Calculated properties

Calculations on Sc2Pt3Al5 in Cmc2_1, #36 with DFT-r2SCAN yield an elastic constant (C44) of 29.3 GPa, an elastic constant (C55) of 51.0 GPa and an elastic constant (C66) of 54.3 GPa. Calculations on Mg3ZnAl in C2/m, #12 with DFT-r2SCAN yield a plasma frequency of 6.26 eV, a rms Fermi velocity of 9.46 ×10⁵ m/s, a resistivity times mean free path of 12.5 ×10⁻¹⁶ Ω m², a lowest plasma frequency of 5.70 eV, a highest plasma frequency of 6.83 eV and a resistivity times mean free path along best axis of 11.0 ×10⁻¹⁶ Ω m². With DFT-r2SCAN, we obtain for Ca3Cu4Zn4 in Immm, #71 a formation energy of -0.18 eV/atom. Calculations on LaScPt in P4/nmm, #129 with DFT-r2SCAN (remark: metallic, and in good metals electrons carry most of the heat) yield a bulk over shear modulus of 6.07, a longitudinal sound speed of 3.39 km/s, a transverse sound speed of 1.25 km/s, a mean sound speed of 1.41 km/s, a Debye temperature of 144 K and a minimum lattice thermal conductivity of 0.38 W/(m K).